First-principles data

Calculations on tetragonal Sr4Ca4Mg in I4/mmm with r2SCAN meta-GGA yield an intraband plasma frequency of 2.94 eV, a Fermi-surface rms average of vF of 3.41 ×10⁵ m/s, a figure of merit ρ0λ of 21.2 ×10⁻¹⁶ Ω m², a smallest principal plasma frequency of 2.86 eV, a plasma frequency along the direction where it is highest of 3.11 eV and a resistivity–mean free path product along the best axis of 18.4 ×10⁻¹⁶ Ω m². Calculations on orthorhombic La3Zn11 in Immm with r2SCAN meta-GGA yield an intraband plasma frequency of 2.95 eV, a Fermi-surface rms average of vF of 3.66 ×10⁵ m/s, a figure of merit ρ0λ of 24.6 ×10⁻¹⁶ Ω m², a smallest principal plasma frequency of 2.34 eV, a plasma frequency along the direction where it is highest of 3.51 eV and a resistivity–mean free path product along the best axis of 18.0 ×10⁻¹⁶ Ω m². Calculations on tetragonal Y2Pd3ZnAl4 in P-4m2 with r2SCAN meta-GGA yield an intraband plasma frequency of 5.08 eV, a Fermi-surface rms average of vF of 5.45 ×10⁵ m/s, a figure of merit ρ0λ of 11.1 ×10⁻¹⁶ Ω m², a smallest principal plasma frequency of 3.56 eV, a plasma frequency along the direction where it is highest of 5.69 eV and a resistivity–mean free path product along the best axis of 8.82 ×10⁻¹⁶ Ω m². With r2SCAN meta-GGA, we obtain for Ni2HfSi in P63/mmc an intraband plasma frequency of 3.76 eV, a Fermi-surface rms average of vF of 3.25 ×10⁵ m/s, a figure of merit ρ0λ of 14.1 ×10⁻¹⁶ Ω m², a smallest principal plasma frequency of 2.42 eV, a plasma frequency along the direction where it is highest of 4.27 eV and a resistivity–mean free path product along the best axis of 12.0 ×10⁻¹⁶ Ω m². Calculations on tetragonal BaMg4Zn4 in P4_2/nmc with r2SCAN meta-GGA yield an intraband plasma frequency of 3.82 eV, a Fermi-surface rms average of vF of 5.12 ×10⁵ m/s, a figure of merit ρ0λ of 19.1 ×10⁻¹⁶ Ω m², a smallest principal plasma frequency of 3.34 eV, a plasma frequency along the direction where it is highest of 4.04 eV and a resistivity–mean free path product along the best axis of 17.3 ×10⁻¹⁶ Ω m². With r2SCAN meta-GGA, we obtain for cubic Sr4Ag in Pm-3m an intraband plasma frequency of 3.16 eV, a Fermi-surface rms average of vF of 4.86 ×10⁵ m/s, a figure of merit ρ0λ of 25.7 ×10⁻¹⁶ Ω m² and a current spin polarization of 10 %. Calculations on CaCuIn5 in P4/mmm with r2SCAN meta-GGA yield an intraband plasma frequency of 6.49 eV, a Fermi-surface rms average of vF of 9.53 ×10⁵ m/s, a figure of merit ρ0λ of 12.0 ×10⁻¹⁶ Ω m², a smallest principal plasma frequency of 5.81 eV, a plasma frequency along the direction where it is highest of 6.80 eV and a resistivity–mean free path product along the best axis of 11.4 ×10⁻¹⁶ Ω m². With r2SCAN meta-GGA, we obtain for ThPtGa in P-62m an intraband plasma frequency of 2.83 eV, a Fermi-surface rms average of vF of 4.27 ×10⁵ m/s, a figure of merit ρ0λ of 31.0 ×10⁻¹⁶ Ω m², a smallest principal plasma frequency of 2.35 eV, a plasma frequency along the direction where it is highest of 3.60 eV and a resistivity–mean free path product along the best axis of 21.2 ×10⁻¹⁶ Ω m².